Simulation summary

* rhombohedral Y<sub>6</sub>Se<sub>2</sub>S<sub>3</sub> (space group #166): r2SCAN meta-GGA magnetic moment per formula unit 1.05 μB
* tetragonal Hf<sub>3</sub>P<sub>4</sub> (space group #123): r2SCAN+rVV10 net moment 0.00 μB/formula unit